compound & symmetry & method & result \\
\hline
MgCu2 & Fd-3m & rev-vdW-DF2 & unit cell volume 344.6 Å³; number of formula units Z 8; volume per atom 14.36 Å³ \\
Ga2PAs & P-4m2 & PW91 & unit cell volume 181.3 Å³; number of formula units Z 2 \\
hexagonal Au1 Bi1 Sr1 & #194 & DFT-PBEsol & unit cell volume (6 atoms) 173.6 Å³; volume per atom 28.94 Å³ \\
tetragonal Cr4 Ta5 W1 & #123 & GAM & unit cell volume (Z = 1) 153.0 Å³ \\
tetragonal ordered SrHf0.5Ti0.5O3 & #87 & MACE-MPA-0 (machine-learned potential) & unit cell volume (20 atoms) 261.7 Å³ \\
tetragonal O5 Pb2 Ti2 & #123 & HSE12s & unit cell volume (Z = 1) 124.1 Å³ \\
rhombohedral Ag1 Br6 Na2 Tl1 & #146 & PET-OMat-S (machine-learned potential) & unit cell volume (hexagonal axes, 30 atoms) 927.0 Å³; volume per atom 30.90 Å³ \\
Cu2HgTiS4 & I-42m & PET-MAD-S 1.6 (machine-learned potential) & unit cell volume 322.9 Å³; number of atoms in the cell 16; volume per atom 20.18 Å³ \\
orthorhombic ZnSnN2 & Pna21 & PET-OMat-S (machine-learned potential) & unit cell volume (16 atoms) 223.1 Å³; volume per atom 13.94 Å³ \\
tetragonal Cl1 Lu1 O3 Ra2 & #129 & DFT-r2SCAN & unit cell volume 294.4 Å³; number of formula units Z 2 \\
TiMo2NbS8 & P3m1 & optB88-vdW & unit cell volume 227.0 Å³; number of formula units Z 1 \\
orthorhombic Ag1 B2 Ir2 Sc1 & #65 & DFT-HSE06 & unit cell volume 164.0 Å³; number of atoms in the cell 12; volume per atom 13.66 Å³ \\
monoclinic RbCdI3·H2O & #9 & r²SCAN+rVV10 & unit cell volume 940.5 Å³; number of formula units Z 4; volume per atom 29.39 Å³ \\
AlSeI & C2/m & SevenNet-l3i5+D3(BJ) (machine-learned potential) & unit cell volume (12 atoms) 383.7 Å³; volume per atom 31.97 Å³ \\
monoclinic F6 In1 Pt1 & #12 & r²SCAN+rVV10 & unit cell volume (Z = 2) 221.0 Å³ \\
ZrTi2TaSi8 & Pmm2 & DFT-r2SCAN & unit cell volume (12 atoms) 179.6 Å³ \\
monoclinic B3 F1 N2 O1 & #14 & r²SCAN+rVV10 & unit cell volume 273.0 Å³; number of formula units Z 4 \\
cubic Fe1 Ga1 Ir1 Ti1 & #216 & r²SCAN+rVV10 & unit cell volume (Z = 4) 210.4 Å³ \\
trigonal Pd1 Se1 Te1 & #156 & DFT-PBEsol & unit cell volume 64.28 Å³; number of atoms in the cell 3; volume per atom 21.43 Å³ \\
cubic Ag1 Cl6 Fr2 Sc1 & #225 & DFT-PBEsol & unit cell volume (Z = 4) 1116 Å³; volume per atom 27.91 Å³ \\
Pb5C4Ge & Imm2 & PET-MAD-S 1.6 (machine-learned potential) & unit cell volume (Z = 2) 422.0 Å³ \\
KCoVSe3 & P21/m & DFT-r2SCAN & unit cell volume (12 atoms) 280.8 Å³ \\
rhombohedral Hf2 Rh1 V3 & #166 & r²SCAN+D3(BJ)-ATM & unit cell volume (hexagonal axes) 287.5 Å³; number of formula units Z 3 \\
cubic Li1 Na1 Se1 & #216 & DFT-PBE & unit cell volume (Z = 4) 273.5 Å³ \\